Within r2SCAN+rVV10, H₃OAsF₆ in #2 is found to have a stiffness matrix element C24 of -5.9 GPa, a stiffness matrix element C25 of -0.9 GPa, a stiffness matrix element C26 of -0.8 GPa, a stiffness matrix element C34 of -4.6 GPa, a stiffness matrix element C35 of -10.0 GPa and a stiffness matrix element C36 of 3.7 GPa.
VAlSr₂O₆ in #225 was studied in r²SCAN, where its stiffness matrix element C11 equals 317 GPa, its stiffness matrix element C12 equals 128 GPa and its stiffness matrix element C44 equals 150 GPa.
Hf₃Si in #139 was studied in r²SCAN, where its stiffness matrix element C11 equals 161 GPa, its stiffness matrix element C12 equals 145 GPa, its stiffness matrix element C13 equals 67.4 GPa, its stiffness matrix element C33 equals 224 GPa, its stiffness matrix element C44 equals 83.9 GPa and its stiffness matrix element C66 equals 113 GPa.
Within r2SCAN+rVV10, H₄OF₂ in #14 is found to have a stiffness matrix element C11 of 19.9 GPa, a stiffness matrix element C12 of 14.6 GPa, a stiffness matrix element C13 of 11.5 GPa, a stiffness matrix element C22 of 32.4 GPa, a stiffness matrix element C23 of 18.5 GPa and a stiffness matrix element C33 of 32.7 GPa.
Within r2SCAN+U, Ti₂LaBaO₆ in #123 is found to have a stiffness matrix element C11 of 309 GPa, a stiffness matrix element C12 of 120 GPa, a stiffness matrix element C13 of 117 GPa, a stiffness matrix element C33 of 334 GPa, a stiffness matrix element C44 of 93.8 GPa and a stiffness matrix element C66 of 97.0 GPa.
AgPdHf₄ in #123 was studied in r²SCAN, where its stiffness matrix element C11 equals 215 GPa, its stiffness matrix element C12 equals 62.6 GPa, its stiffness matrix element C13 equals 119 GPa, its stiffness matrix element C33 equals 147 GPa, its stiffness matrix element C44 equals 75.8 GPa and its stiffness matrix element C66 equals 55.1 GPa.
Cr₂P₅O₁₆ in #13 was studied in r2SCAN+U, where its stiffness matrix element C44 equals 33.2 GPa, its stiffness matrix element C55 equals 44.5 GPa, its stiffness matrix element C66 equals 38.1 GPa, its stiffness matrix element C15 equals -2.5 GPa, its stiffness matrix element C25 equals -10.7 GPa and its stiffness matrix element C35 equals 2.3 GPa.
AlPt₂Ca₂ in #15 was studied in r²SCAN, where its stiffness matrix element C46 equals 2.4 GPa.
Within r2SCAN+rVV10, Sr₂Ba₃Sb₃ in #193 is found to have a stiffness matrix element C11 of 72.1 GPa, a stiffness matrix element C12 of 23.5 GPa, a stiffness matrix element C13 of 11.8 GPa, a stiffness matrix element C33 of 46.3 GPa and a stiffness matrix element C44 of 15.9 GPa.
PdIrGe₂ in #31 was studied in r²SCAN, where its stiffness matrix element C44 equals 104 GPa, its stiffness matrix element C55 equals 81.3 GPa and its stiffness matrix element C66 equals 89.9 GPa.
AgPtF6 in P-1 was studied in r²SCAN, where its stiffness matrix element C11 equals 52.4 GPa, its stiffness matrix element C12 equals 20.2 GPa, its stiffness matrix element C13 equals 30.8 GPa, its stiffness matrix element C22 equals 46.5 GPa, its stiffness matrix element C23 equals 29.8 GPa and its stiffness matrix element C33 equals 60.7 GPa.
Within r²SCAN, ordered SrIn₀.₇₅Al₀.₂₅ in #25 is found to have a stiffness matrix element C44 of 28.9 GPa, a stiffness matrix element C55 of 14.0 GPa and a stiffness matrix element C66 of 31.7 GPa.
Sc₃P₂S in #71 was studied in r²SCAN, where its stiffness matrix element C11 equals 197 GPa, its stiffness matrix element C12 equals 37.1 GPa, its stiffness matrix element C13 equals 75.5 GPa, its stiffness matrix element C22 equals 242 GPa, its stiffness matrix element C23 equals 36.4 GPa and its stiffness matrix element C33 equals 196 GPa.
Al₂AgSe₄ in #82 was studied in r2SCAN+rVV10, where its stiffness matrix element C16 equals -5.1 GPa.
Within r²SCAN, Rh₇Y₃P₄ in #12 is found to have a stiffness matrix element C46 of -4.7 GPa.
Within r²SCAN, SrBiO₄B in #14 is found to have a stiffness matrix element C46 of -1.4 GPa.